Simulation summary

amorphous Al54Hf25La21 oxide | r2SCAN+rVV10 (remark: a learned potential made the glass) | Cahill-Pohl minimum thermal conductivity at 300 K: 1.0 W/(m K) | Cahill-Pohl minimum thermal conductivity at high temperature: 1.2 W/(m K) | longitudinal speed of sound: 5.38 km/s | transverse speed of sound: 2.92 km/s